Formula	Symmetry	Method	Remark	Result
AuKS	Cmcm, orthorhombic	r2SCAN+rVV10	-	unit-cell volume 315.5 Å³; number of atoms in the cell 12
As₂CeLi₂	P-3m1, trigonal	r2SCAN	-	unit cell volume (5 atoms) 107.7 Å³
Pb₂ZrTiO₆ (lead zirconate titanate 50/50)	Amm2, orthorhombic	MACE-MPA-0 (machine-learned potential)	doubtful: it relaxed to a cell whose proportions differ from the given one's by over 8%	cell volume V 297.6 Å³; number of atoms in the cell 20; volume per atom 14.88 Å³
GeSi	P3m1, trigonal	PET-OMAD-S (machine-learned potential)	-	unit-cell volume 127.6 Å³; number of formula units Z 3
Nb4ZrB6	Cmmm	r2SCAN	-	unit cell volume (Z = 2) 244.0 Å³
Pt2AsN3	P21	PET-MAD-S 1.6 (machine-learned potential)	-	conventional cell volume (12 atoms) 152.8 Å³
Ga₂MgO₈V₃	C2/m, monoclinic	r2SCAN	-	volume of the unit cell (Z = 2) 289.0 Å³
rock-salt indium mononitride	Fm-3m, cubic	PBE	-	unit cell volume 104.3 Å³; number of atoms in the cell 8; volume per atom 13.04 Å³
L21 Ag₂InLa	-	PET-MAD-S 1.6 (machine-learned potential)	-	volume of the conventional unit cell 373.3 Å³; number of atoms in the cell 16; volume per atom 23.33 Å³
AlBaO₆SrW	F-43m, cubic	PBEsol	-	volume of the conventional unit cell (Z = 4) 475.7 Å³
BaKSb	F-43m, cubic	HSE06	-	unit cell volume (Z = 4) 560.1 Å³
AsBeCs	C2/m, monoclinic	PET-MAD-S 1.6 (machine-learned potential)	-	unit cell volume (Z = 4) 352.2 Å³; volume per atom 29.35 Å³
CsCrTe2O6	P63mc	PBE+U	-	conventional cell volume (20 atoms) 381.2 Å³
K₂Li₂Se₄Zr	C222, orthorhombic	PBEsol	-	unit-cell volume (18 atoms) 498.8 Å³
Mg₂N₂Sr	P-3m1, trigonal	r2SCAN	-	unit cell volume 71.66 Å³; number of atoms in the cell 5; volume per atom 14.33 Å³
CHfSZr	P6₃mc, hexagonal	OFR2	-	unit cell volume 119.5 Å³; number of formula units Z 2; volume per atom 14.94 Å³
CuMn₂O₆Sr	Cmmm, orthorhombic	r2SCAN+U	-	cell volume V 215.0 Å³; number of atoms in the cell 20
CuPtTi₄	P4/mmm, tetragonal	PBEsol	-	volume of the unit cell (6 atoms) 91.60 Å³
Heusler Fe₂SnTi	Fm-3m, cubic	r2SCAN	-	unit-cell volume (16 atoms) 230.7 Å³
β-cristobalite aluminium orthophosphate	F-43m, cubic	PET-MAD-S 1.6 (machine-learned potential)	-	volume of the conventional unit cell (24 atoms) 420.6 Å³
Ga₄Mn	Im-3m, cubic	vdW-DF2	-	conventional cell volume (10 atoms) 199.7 Å³; volume per atom 19.97 Å³
AlRhS₆Sc₂	R-3, rhombohedral	vdW-DF2	-	volume of the unit cell (hexagonal axes) 612.5 Å³; number of atoms in the cell 30
beta-CuPd	-	EAM (force field)	-	cell volume V 27.31 Å³; number of atoms in the cell 2
CuNdNi₄	Cmmm, orthorhombic	PET-OMat-S (machine-learned potential)	-	conventional cell volume (Z = 2) 170.4 Å³
Ir6ZnAl5	Cmmm	PBEsol	-	volume of the conventional unit cell (24 atoms) 320.5 Å³
Au₃SbSe₄	I-42m, tetragonal	PET-OMAD-S (machine-learned potential)	-	unit cell volume (Z = 2) 421.2 Å³
FePd4In5	P4/mmm	SevenNet-l3i5 (machine-learned potential)	-	unit cell volume 177.1 Å³; number of atoms in the cell 10; volume per atom 17.71 Å³
NiRhSm₂	P2₁/m, monoclinic	r2SCAN	-	unit cell volume 171.8 Å³; number of atoms in the cell 8
CuO₅Sc₃	P-1, triclinic	r2SCAN	-	cell volume 899.3 Å³; number of formula units Z 8
I₄KSb	C2/m, monoclinic	HSE06+D3	-	volume of the unit cell 531.4 Å³; number of formula units Z 2
Ca₃V₂O₈ (tricalcium divanadate)	R-3c, rhombohedral	r2SCAN	-	unit cell volume (hexagonal axes) 3110 Å³; number of atoms in the cell 234
Co₃Fe₅	C2/m, monoclinic	MACE-MPA-0 (machine-learned potential)	-	unit cell volume 186.9 Å³; number of formula units Z 2